{"formula": "AlAuLa4", "sg": "P4/mmm", "xc": "r2SCAN", "unit cell volume (6 atoms) [Å³]": 177.1}